SmRh(100)/Mo2B(001) interface / r2SCAN+rVV10 / work of separation 4.69 J/m² / shortest distance across 2.32 Å / contact potential -0.896 eV
R3m BaTiO3(11-20) on Pmmn CrSBr(001) / r2SCAN+rVV10 / work of separation 0.22 J/m² / shortest distance across 3.04 Å / interface dipole 0.14 eV
CaGa4O7(100)/Cs2O(0001) interface / r2SCAN+rVV10 / work of separation 0.737 J/m² / shortest distance across 2.11 Å / interface dipole 1.76 eV
RuO2(110)/NiSb2(101) interface / r2SCAN+rVV10 / work of separation 1.39 J/m² / shortest distance across 1.95 Å / contact potential 0.777 eV
SrTiO3(110)/CuInS2(110) interface / r2SCAN+rVV10 / work of separation 1.15 J/m² / shortest distance across 2.23 Å / interface dipole -0.928 eV
InP(110)/BiSe2(100) interface / r2SCAN+rVV10 / work of separation 1.16 J/m² / shortest distance across 2.61 Å / interface dipole 0.50 eV
BaO2(001)/CaMoO4(001) interface / r2SCAN+rVV10 / work of separation 0.63 J/m² / shortest distance across 2.76 Å / interface dipole -0.54 eV
hexagonal C(0001)/trigonal La2O3(0001) interface / r2SCAN+rVV10 (remark: this method failed a lab check: work of separation) / work of separation 0.36 J/m²
Sr4As2O(001)/ZnGeAs2(100) interface / r2SCAN+rVV10 / work of separation 1.09 J/m² / shortest distance across 2.36 Å / interface dipole -1.15 eV
Immm Li2PdO2(001) on P63/mmc YCuO2(10-10) / r2SCAN+rVV10 / work of separation 0.74 J/m² / shortest distance across 1.88 Å / interface dipole -1.08 eV
Pd3Sn(100)/BaTe3(001) interface / r2SCAN+rVV10 (remark: this method failed a lab check: work of separation) / work of separation 2.07 J/m²
Pd13Te3(100)/YNiBi(100) interface / r2SCAN+rVV10 (remark: this method failed a lab check: work of separation) / work of separation 2.51 J/m²
Ba3As2O8(01-12)/orthorhombic CsPbBr3(010) interface / r2SCAN+rVV10 / work of separation 0.570 J/m² / shortest distance across 2.43 Å / interface dipole -1.96 eV
BaF2(110)/NbFeSb(110) interface / r2SCAN+rVV10 / work of separation 0.96 J/m² / shortest distance across 2.12 Å / interface dipole -2.35 eV
tetragonal BaTiO3(110)/SnO2(100) interface / r2SCAN+rVV10 / work of separation 1.50 J/m² / shortest distance across 2.01 Å / interface dipole -1.80 eV
Ti5Si3(10-10)/LaNi2(110) interface / r2SCAN+rVV10 / work of separation 3.96 J/m² / shortest distance across 2.21 Å / contact potential 1.02 eV
Fm-3m Ir2P(111) on Fm-3m Rh2P(111) / r2SCAN+rVV10 / work of separation 4.54 J/m² / shortest distance across 2.38 Å / contact potential 0.328 eV
Ti2AlN(0001)/SrGa4(112) interface / r2SCAN+rVV10 / work of separation 2.97 J/m² / shortest distance across 2.56 Å / contact potential 1.02 eV
HfO2(001) [Pbca]/Cs2ZrCl6(100) interface, coincidence cell 2 / r2SCAN+rVV10 / work of separation 0.190 J/m² / shortest distance across 3.07 Å / interface dipole 0.510 eV
Ge(100)/NaInSe2(10-14) interface / r2SCAN+rVV10 / work of separation 0.77 J/m² / shortest distance across 2.58 Å / interface dipole 0.96 eV
BiI3(0001)/In2Ge2O7(010) interface / r2SCAN+rVV10 / work of separation 0.374 J/m² / shortest distance across 2.93 Å / interface dipole -0.692 eV
Pt(111)/CaWO4(101) interface / r2SCAN+rVV10 (remark: this method failed a lab check: work of separation) / work of separation 0.798 J/m²
Ag3Sn(100)/Li2S(111) interface / r2SCAN+rVV10 (remark: this method failed a lab check: work of separation) / work of separation 0.438 J/m²
MgMoN2(10-12)/GaAs(110) interface / r2SCAN+rVV10 / work of separation 1.16 J/m² / shortest distance across 1.85 Å / interface dipole 0.0960 eV